Computed values

InPdHf in P-62c | r²SCAN | shear modulus G: 64.7 GPa | elastic modulus: 169 GPa | negative ratio of transverse to axial strain: 0.30 | density: 11.6 g cm⁻³ | bulk modulus −V(∂P/∂V): 141 GPa | universal anisotropy factor AU: 0.35
Ru2CaSr3O9 in P21/c | r²SCAN | shear modulus G: 66.8 GPa | elastic modulus: 173 GPa | negative ratio of transverse to axial strain: 0.29 | density: 5.48 g cm⁻³ | bulk modulus −V(∂P/∂V): 138 GPa | universal anisotropy factor AU: 0.20
VTa3Sr4O12 in Im-3m | r²SCAN+U | shear modulus G: 96.6 GPa | elastic modulus: 244 GPa | negative ratio of transverse to axial strain: 0.26 | density: 7.29 g cm⁻³ | bulk modulus −V(∂P/∂V): 173 GPa | universal anisotropy factor AU: 0.41
Na4P2S6 in C2/m | r²SCAN | shear modulus G: 14.2 GPa | elastic modulus: 35.5 GPa | negative ratio of transverse to axial strain: 0.25 | density: 2.11 g cm⁻³ | bulk modulus −V(∂P/∂V): 23.2 GPa | universal anisotropy factor AU: 0.50
BeLiKF4 in P63 | r²SCAN | shear modulus G: 18.4 GPa | elastic modulus: 47.6 GPa | negative ratio of transverse to axial strain: 0.29 | density: 2.32 g cm⁻³ | bulk modulus −V(∂P/∂V): 37.8 GPa | universal anisotropy factor AU: 0.32
GaCa6GeN2 in Fm-3m | PBEsol | shear modulus G: 45 GPa | elastic modulus: 107 GPa
Zn2Ag3Mg4 in C2/m | r²SCAN | shear modulus G: 25.4 GPa | elastic modulus: 67.6 GPa | negative ratio of transverse to axial strain: 0.33 | density: 5.78 g cm⁻³ | bulk modulus −V(∂P/∂V): 66.9 GPa | universal anisotropy factor AU: 9.3
RhPtNaO4 in Imma | r²SCAN | shear modulus G: 44 GPa | elastic modulus: 120 GPa
Hg2PbF6 in Immm | r²SCAN | shear modulus G: 18 GPa | elastic modulus: 50 GPa
alpha-NdB3O6 | r²SCAN | shear modulus G: 59 GPa | elastic modulus: 154 GPa
CdCaSeS in P3m1 | r²SCAN+rVV10 | shear modulus G: 11 GPa | elastic modulus: 31 GPa
C7H6ClNO4S in P-1 | r²SCAN+rVV10 | shear modulus G: 7.0 GPa | elastic modulus: 18.3 GPa | negative ratio of transverse to axial strain: 0.32 | density: 1.84 g cm⁻³ | bulk modulus −V(∂P/∂V): 15.3 GPa | universal anisotropy factor AU: 5.1
VHf5Si4 in P4/m | r²SCAN | shear modulus G: 110 GPa | elastic modulus: 266 GPa | negative ratio of transverse to axial strain: 0.21 | density: 10.2 g cm⁻³ | bulk modulus −V(∂P/∂V): 151 GPa | universal anisotropy factor AU: 0.25
delafossite ScCuO2 in R-3m | r²SCAN | shear modulus G: 49.4 GPa | elastic modulus: 134 GPa | negative ratio of transverse to axial strain: 0.35 | density: 4.59 g cm⁻³ | bulk modulus −V(∂P/∂V): 143 GPa | universal anisotropy factor AU: 3.1
HfGeTe in P4/nmm | r²SCAN+rVV10 | shear modulus G: 41.8 GPa | elastic modulus: 98.4 GPa | negative ratio of transverse to axial strain: 0.18 | density: 9.17 g cm⁻³ | bulk modulus −V(∂P/∂V): 34.7 GPa | universal anisotropy factor AU: 3.2; vs measured: density = 9.88 g/cm³ (tetragonal, X-ray density)
In3Rh2Ni in P-3m1 | r²SCAN | shear modulus G: 41.6 GPa | elastic modulus: 115 GPa | negative ratio of transverse to axial strain: 0.38 | density: 10.5 g cm⁻³ | bulk modulus −V(∂P/∂V): 158 GPa | universal anisotropy factor AU: 3.7
La8Ir5Ag in I-4 | r²SCAN | shear modulus G: 16.3 GPa | elastic modulus: 45.0 GPa | negative ratio of transverse to axial strain: 0.38 | density: 9.67 g cm⁻³ | bulk modulus −V(∂P/∂V): 64.8 GPa | universal anisotropy factor AU: 1.7
NbW4Si10 in I4/mmm | r²SCAN | shear modulus G: 191 GPa | elastic modulus: 445 GPa | negative ratio of transverse to axial strain: 0.17 | density: 9.01 g cm⁻³ | bulk modulus −V(∂P/∂V): 222 GPa | universal anisotropy factor AU: 0.24
CoW2TiB3 in Cmcm | r²SCAN | shear modulus G: 225 GPa | elastic modulus: 547 GPa
GaInAg2Te2Se2 in C2 | r²SCAN+rVV10 | shear modulus G: 14 GPa | elastic modulus: 39 GPa
FeCrAs in P-62m | r²SCAN | shear modulus G: 55 GPa | elastic modulus: 134 GPa
YFrTe2 in R-3m | r²SCAN+rVV10 | shear modulus G: 18.1 GPa | elastic modulus: 45.4 GPa | negative ratio of transverse to axial strain: 0.26 | density: 5.92 g cm⁻³ | bulk modulus −V(∂P/∂V): 30.8 GPa | universal anisotropy factor AU: 1.1
ScBiO4 in I41md | r²SCAN+rVV10 | shear modulus G: 75 GPa | elastic modulus: 196 GPa
CaBiO2Cl in P21/m | r²SCAN | shear modulus G: 20.9 GPa | elastic modulus: 55.0 GPa | negative ratio of transverse to axial strain: 0.32 | density: 5.31 g cm⁻³ | bulk modulus −V(∂P/∂V): 45.9 GPa | universal anisotropy factor AU: 3.5